Calculated properties

At the r2SCAN level, BaThP₂O₈ (space group #15) (300 K) shows a lattice thermal conductivity within one 100 nm grain (a) of 0.91 W/(m K), a lattice thermal conductivity within one 100 nm grain (b) of 1.5 W/(m K) and a lattice thermal conductivity within one 100 nm grain (c) of 1.3 W/(m K).

At the WC level, BaCaS2 (space group R-3m) (+1.6% biaxial strain in the (0001) plane, other dimensions held) shows a lowest optical phonon at the zone centre (negative if imaginary) of 105.5 cm⁻¹.

At the r2SCAN+rVV10 level, intermetallic Ca₂MgBi₂ (space group #36) shows a hole mass (along c) of 0.11 m_e, a hole mass (along b) of 0.63 m_e and a hole mass (along a) of 0.71 m_e.

At the r2SCAN+SOC level, HfSeS (space group #11) shows a valence split off energy of 0.38 eV, a valence spin splitting of 0.00 meV, a valence spin splitting coefficient α of 0.00 eV Å, a conduction spin splitting of 0.00 meV and a conduction spin splitting coefficient α of 0.00 eV Å.

At the r2SCAN+U+rVV10 level, mercury titanium vanadium iodide (HgTiVI₆) (space group #149) shows a magnetisation of 0.099 T.

According to PBEsol, intermetallic V₃Nb₃Pt₂ (space group #155) (remark: doubtful) has a resistivity at 300 K of 237.3 μΩ cm.

At the r2SCAN level, SrGe₂P₂ (space group #105) shows an isochoric specific heat at 298 K of 0.386 J/(g K).

According to r2SCAN+rVV10, C₁₆H₁₉N₂Sb (space group #2) has an electrons per atom (filled shells, Sb 5s) of 1.5, a band centre from the valence band top (filled shells, Sb 5s) of -7.54 eV, an electrons per atom (filled shells, Sb 5p) of 2.0 and a band centre from the valence band top (filled shells, Sb 5p) of -3.73 eV.

According to r2SCAN shifted to the HSE06 gap, CuAl₂P₄O₁₄ (space group #14) has a refractive index at long wavelengths of 1.58, an electronic permittivity of 2.48, a refractive index at 589 nm of 1.59, a birefringence at long wavelengths of 0.041, a birefringence at 589 nm of 0.046 and a Abbe number of 64.

According to r2SCAN, intermetallic V₄RuIr₅ (space group #123) has an interband ε2 (0.5 eV) of 96, an interband ε2 (0.75 eV) of 56, an interband ε2 (1 eV) of 42, an interband ε2 (1.25 eV) of 39, an interband ε2 (1.5 eV) of 36 and an interband ε2 (2 eV) of 33.

According to r2SCAN, wurtzite BeO (space group P63mc) has a cohesive energy of 6.28 eV per atom. Experimentally, BeO (P63mc) has a cohesive energy of 269 kcal/mol, or 5.83 eV per atom (298 K).

According to r2SCAN, Ca2Mg7Al3P9 (space group P63) has a shear modulus of 34 GPa and a Young's modulus of 85 GPa.